Simulation summary

Q: What does DFT-r2SCAN give for the (010) surface of Zn2TiON2 (space group Cmc21) (remark: on (010), C next to Ti, H to O and Ti)?
A: The DFT-r2SCAN reaction barrier for CH₄ dissociation starting from the free molecule and clean surface is 0.32 eV, the dissociation barrier of adsorbed CH₄ (r2SCAN) is 0.89 eV and the r²SCAN transition state energy for dissociative chemisorption of CH₄ is 0.32 eV.